Computed values

NbV6Mo2 (C2/m), (1 0 0)-oriented surface, 9.1 Å thick film | rev-vdW-DF2 (remark: doubtful: it includes the strain energy of another functional's geometry) | surface formation energy 3.00 J/m^2
HgCd3Cl8 (R-3m), O on Cl's site, site 18h at 0.16 0.84 0.58 | DFT-HSE06 | (+/2+) level relative to the valence band maximum 0.02 eV | (+/2+) level's depth below the conduction band minimum 3.76 eV | (0/+) level relative to the valence band maximum 1.43 eV | (0/+) level's depth below the conduction band minimum 2.35 eV | (-/0) level relative to the valence band maximum 1.75 eV | (-/0) level's depth below the conduction band minimum 2.03 eV
NaPbSb (P6_3mc) | mTASK | harmonic mean of the directional hole effective masses 0.290 m_e
GdDySe2I2 (Pmm2) | r2SCAN+rVV10 (remark: 4f levels left out) | energy above the hull (EAH) 4 meV per atom | D_calc 5.72 g/cm3 | net magnetic moment excluding Dy 4f moments 0.00 μB per formula unit
ZrNb3O6 (R-3), (21-34)-oriented surface, terminated by ZrNb3O6 over ZrNb3O6 | DFT-r2SCAN | workfunction 2.92 eV
RbEr(SeO3)Cl2 (P21/c) | DFT-r2SCAN (remark: 4f levels left out) | energy above the hull (EAH) 0.0 meV per atom | D_calc 3.95 g/cm3
zinc-blende InP (F-43m), O on P's site next to O on P's site | DFT-HSE06 | Eb (positive means attraction) for p-type limit, EF = Ev -0.01 eV | Eb (positive means attraction) for EF = Ev + Eg/2 -0.01 eV | Eb (positive means attraction) for n-type limit, EF = Ec 0.90 eV | Eb (positive means attraction) for neutral defects 0.90 eV
Y2HfS5 (Pnma) | DFT-r2SCAN | one-dimensional r.m.s. amplitude of vibration of yttrium atoms at 0 K 0.039 Å | one-dimensional r.m.s. amplitude of vibration of hafnium atoms at 0 K 0.031 Å | one-dimensional r.m.s. amplitude of vibration of sulfur atoms at 0 K 0.049 Å
Zr5S8 (C2/m) | DFT-r2SCAN | maximum ρλ over the transport axes 121 ×10⁻¹⁶ Ω m²
ordered Sn0.25Ge0.5Si0.25 (I-42d) | DFT-r2SCAN | elastic modulus c11 117 GPa | elastic modulus c12 43.7 GPa | elastic modulus c13 44.8 GPa | elastic modulus c33 115 GPa | elastic modulus c44 60.1 GPa | elastic modulus c66 59.6 GPa
perovskite GdScO3, T = 600 K | DFT-r2SCAN | κL along a 2.1 W m-1 K-1 | lattice thermal conductivity κl in the b direction 2.0 W m-1 K-1 | lattice thermal conductivity κl in the c direction 2.3 W m-1 K-1
Ta2Au (P4_2/mnm) | DFT-r2SCAN | shortest Ta–Ta bond length 2.60 Å | shortest Au–Au bond length 2.76 Å
LiYS2 (R-3m), free carriers (electrons) | r2SCAN+SOC | maximum PF/τ at 300 K 12 ×10¹⁰ W/(m K² s) | maximum PF/τ at 600 K 32 ×10¹⁰ W/(m K² s) | maximum PF/τ at 900 K 57 ×10¹⁰ W/(m K² s)
BaGaF5 (C2/c) | DFT-r2SCAN | mean Bader charge on barium atoms 1.76 e | mean Bader charge on gallium atoms 2.21 e | mean Bader charge on fluorine atoms -0.79 e
rhombohedral ErOF | DFT-r2SCAN | maximum polar-mode LO frequency ωLO 592 1/cm
BaY2Si2O7F2 (P-1), (0 1 0)-oriented surface, terminated by F over O, from the bulk band edges | DFT-r2SCAN | surface ionization potential (IP) 6.56 eV
Pb2SnGeS4 (R3m) | DFT-r2SCAN | magnetization M 0.00 μ_B/atom
C5H10 (P2_1/c) | r2SCAN+SOC | SOC-corrected r2SCAN band gap 7.17 eV
Mn2SiSe4 (Cmmm) | DFT-r2SCAN | lowest optical phonon frequency at Γ (imaginary shown as negative) 82.03 1/cm
Cs4WF10 (I4) | r2SCAN shifted to the HSE06 gap | direct absorption onset at α = 1 μm⁻¹ 3.91 eV | computed absorption onset energy minus bandgap 0.06 eV | direct absorption onset at α = 10 μm⁻¹ 6.46 eV | optical absorption coefficient for vertical transitions at a wavelength of 589 nm 0.00 per μm | ideal PCE at 0.5 μm absorber thickness (direct transitions only) 0.1 %
C12H8Ag2N4 (C2/c) | DFT-HSE06 | computed bandgap 3.30 eV
KNa3Cu2P2 (Pm) | DFT-r2SCAN | unsigned quadrupole coupling constant (QCC) of Cu 52.6 MHz | highest Cu NQR frequency 26.5 MHz
zirconia/largely disordered Cd3Lu interface, with 4.5 O/nm² at the interface | r2SCAN with HSE06 band edges (remark: a learned potential made the glass; doubtful) | barrier height ΦBp 3.863 eV
Ga7P3As3Sb (R3m), +2.4% [0001] uniaxial strain, lateral dimensions fixed | DFT-r2SCAN (remark: without LO-TO splitting) | highest optical phonon frequency at Γ 358 1/cm
Ag2MgSiS4 (I-4), free carriers (electrons) | r2SCAN+SOC | S at carrier concentration 1e+18 cm⁻³ and T = 600 K -410 μV K⁻¹ | S at carrier concentration 1e+19 cm⁻³ and T = 600 K -219 μV K⁻¹ | S at carrier concentration 1e+20 cm⁻³ and T = 600 K -74 μV K⁻¹
Zr3Ni2RhAl3 (P-62m) | DFT-r2SCAN | per-atom electron population of the occupied Zr(4d) states 3.0 | Zr 4d-band center vs. EF (occupied states) -2.26 eV | per-atom electron population of the occupied Ni(3d) states 8.8 | Ni 3d-band center vs. EF (occupied states) -2.34 eV | per-atom electron population of the occupied Rh(4d) states 8.5 | Rh 4d-band center vs. EF (occupied states) -3.09 eV
MgCoCl4 (P2/m) | r2SCAN+U+rVV10 | area-normalized exfoliation energy 12.3 meV Å⁻² | exfoliation energy E_exf 46 meV per atom | ionisation energy of the monolayer 7.89 eV | monolayer EA 4.58 eV
MoCrFe (Imma) | DFT-r2SCAN | Mo 4d partial density of states at the Fermi level per eV per Mo atom 1.07 | Cr 3d partial density of states at the Fermi level per eV per Cr atom 0.95 | Fe 3d partial density of states at the Fermi level per eV per Fe atom 0.86
Sr2GeTe2S2 (P2_1/m) | r2SCAN+SOC (remark: The undoped crystal's own electrons and holes change the coefficient by 10 μV/K or more up to 10¹⁸ per cm³ at 600 K and up to 10¹⁹ at 900 K, and the second set's often at heavier doping and lower temperature too. Those values hang on the gap, and on giving electrons and holes the same relaxation time. r2SCAN usually makes a gap too narrow. HSE06 gives these bands a gap of 0.99 eV) | thermoelectric power of the undoped crystal at 300 K with density-of-states scattering -162 μV K⁻¹ | thermoelectric power of the undoped crystal at 600 K with density-of-states scattering -165 μV K⁻¹ | thermoelectric power of the undoped crystal at 900 K with density-of-states scattering -155 μV K⁻¹
Zr5MnFe4 (P4/mmm) | DFT-r2SCAN | electric field gradient Vzz at Mn -1.26 ×10²¹ V/m² | electric field gradient asymmetry η at the manganese nucleus 0.17 | unsigned quadrupole coupling constant (QCC) of Mn 10.1 MHz | highest Mn NQR frequency 3.00 MHz
RbClF (I4/mmm) | HSE06+BSE | EB of the lowest-lying direct exciton 3.410 eV | energy of the first bright exciton 3.682 eV
GeSb6Te10 (R-3m) | r2SCAN+rVV10 | per-atom electron population of the occupied Te(5s) states 1.9 | VBM-referenced center of mass of the occupied Te 5s partial DOS -11.45 eV | per-atom electron population of the occupied Te(5p) states 4.2 | VBM-referenced center of mass of the occupied Te 5p partial DOS -2.96 eV